Computed values

| Formula | Space group | Theory | Result |
|---|---|---|---|
| Y2RuIrZn | Imm2, no. 44 | r²SCAN | number of electrons in occupied 4d states per Y atom 2.1; occupied Y 4d band center relative to the Fermi level -2.39 eV; number of electrons in occupied 4d states per Ru atom 7.6; occupied Ru 4d band center relative to the Fermi level -1.86 eV; number of electrons in occupied 5d states per Ir atom 8.2; occupied Ir 5d band center relative to the Fermi level -2.62 eV |
| La5Ag5Zn2 | C2/m, no. 12 | r²SCAN | number of electrons in occupied 3d states per Zn atom 9.9; occupied Zn 3d band center relative to the Fermi level -7.49 eV |
| LaYAu | P4/nmm, no. 129 | r²SCAN | number of electrons in occupied 5d states per La atom 2.3; occupied La 5d band center relative to the Fermi level -1.10 eV; number of electrons in occupied 4f states per La atom 0.1; occupied La 4f band center relative to the Fermi level -1.51 eV; number of electrons in occupied 4d states per Y atom 2.1; occupied Y 4d band center relative to the Fermi level -1.78 eV |
| C14H7F4NO | P-1, no. 2 | r2SCAN+rVV10 | number of electrons in occupied 2p states per C atom 2.6; occupied C 2p band center relative to the valence band maximum -5.65 eV; number of electrons in occupied 1s states per H atom 0.7; occupied H 1s band center relative to the valence band maximum -5.93 eV; number of electrons in occupied 2p states per O atom 4.1; occupied O 2p band center relative to the valence band maximum -4.82 eV |
| MgMn3Ru3As4 | P-6m2, no. 187 | r²SCAN | number of electrons in occupied 4p states per As atom 3.8; occupied As 4p band center relative to the Fermi level -4.74 eV |
| Rb3Co2PaO6 | C2/m, no. 12 | r2SCAN+U | number of electrons in occupied 5f states per Pa atom 1.6; occupied Pa 5f band center relative to the valence band maximum -1.95 eV; number of electrons in occupied 2p states per O atom 5.0; occupied O 2p band center relative to the valence band maximum -2.35 eV |
| C12HNF10 | C2, no. 5 | r2SCAN+rVV10 | number of electrons in occupied 2p states per C atom 2.2; occupied C 2p band center relative to the valence band maximum -6.25 eV; number of electrons in occupied 1s states per H atom 0.4; occupied H 1s band center relative to the valence band maximum -8.42 eV; number of electrons in occupied 2p states per N atom 3.5; occupied N 2p band center relative to the valence band maximum -6.02 eV |
| tantalum dihydride | Fm-3m, no. 225 | r²SCAN | number of electrons in occupied 5d states per Ta atom 4.3; occupied Ta 5d band center relative to the Fermi level -3.79 eV; number of electrons in occupied 1s states per H atom 1.0; occupied H 1s band center relative to the Fermi level -8.04 eV |
| SmCoB5O10 | P2_1/c, no. 14 | r2SCAN+U | number of electrons in occupied 2p states per O atom 4.9; occupied O 2p band center relative to the valence band maximum -3.68 eV |
| Fe2CoPtN | P4/mmm, no. 123 | r²SCAN | number of electrons in occupied 3d states per Fe atom 6.5; occupied Fe 3d band center relative to the Fermi level -3.56 eV; number of electrons in occupied 3d states per Co atom 7.7; occupied Co 3d band center relative to the Fermi level -2.41 eV; number of electrons in occupied 5d states per Pt atom 9.1; occupied Pt 5d band center relative to the Fermi level -3.58 eV |
| C8H7BF4O2Si | P-1, no. 2 | r2SCAN+rVV10 | number of electrons in occupied 1s states per H atom 0.6; occupied H 1s band center relative to the valence band maximum -5.17 eV; number of electrons in occupied 3p states per Si atom 1.5; occupied Si 3p band center relative to the valence band maximum -4.24 eV; number of electrons in occupied 2p states per B atom 1.3; occupied B 2p band center relative to the valence band maximum -5.01 eV |
| Rb3Y3SnS8 | R-3m, no. 166 | r2SCAN+rVV10 | number of electrons in occupied 3p states per S atom 4.9; occupied S 3p band center relative to the valence band maximum -1.43 eV |